| Compound | Symmetry | Case | Method | Result |
|---|---|---|---|---|
| tetragonal Ag2CuSiSe4 | I-4 | - | r²SCAN | elastic stiffness C11 73.3 GPa; elastic stiffness C12 61.9 GPa; elastic stiffness C13 53.5 GPa; elastic stiffness C33 67.7 GPa; elastic stiffness C44 17.1 GPa; elastic stiffness C66 22.4 GPa |
| K2Bi8Se13 | C2/m | - | r2SCAN+rVV10 | vibrational free energy at 50 K 18 meV per atom; vibrational free energy at 100 K 10 meV per atom; vibrational free energy at 200 K -20 meV per atom; vibrational free energy at 298 K -61 meV per atom; vibrational free energy at 600 K -234 meV per atom; vibrational free energy at 1000 K -522 meV per atom |
| triclinic KLi3SiS4 | P-1 | - | r²SCAN | hull distance 0.0 meV per atom; atomization energy per atom 3.82 eV atom⁻¹; density ρ 1.92 g/cc |
| monoclinic Rb2UI4Cl2 | C2/m | - | r2SCAN+U shifted to the HSE06 gap | long-wavelength limit of the optical refractive index n∞ 1.88; clamped-ion dielectric permittivity ε(∞) 3.53; refractive index at a wavelength of 589 nm 1.95; long-wavelength Δn 0.099; birefringence at 589 nm 0.135; direct optical absorption onset E_onset at 1 μm⁻¹ 2.73 eV |
| tetragonal ThOTe | P4/nmm | at 300 K | r2SCAN+rVV10 | third- to second-order force ratio F3/F2 in percent at classical thermal displacements 12; four-phonon percentage of the total scattering rate of heat-carrying phonons 7; wave-like tunneling share of κL in percent 3 |
| LaRu | Pnma | - | r²SCAN | mean La Bader volume 24.7 Å3; mean Ru Bader volume 26.6 Å3 |
| tetragonal ordered In0.5Ga0.5N(001) surface | I-42d | top layer half a layer of N, then InGa, from the bulk band edges | HSE | surface ionisation energy 6.52 eV |
| Ru2Co | P63/mmc | - | GGA-PBEsol | computed electronic band gap 0.00 eV |